Calculated properties

NaTlSeS₂ in Cc
functional: GGA-PBEsol
density: 4.793 g/cm³
mean distance to the nearest neighbour: 2.452 Å
lattice constant a: 10.21 Å
lattice constant b: 7.178 Å
lattice constant c: 8.580 Å
β of the conventional cell: 125.3 °

Sb₂As₂Te₃ in P3̄m1
functional: r²SCAN+rVV10
density: 6.06 g/cm³
cohesive energy: 2.72 eV/atom
states at Fermi level: 0.008 per eV per atom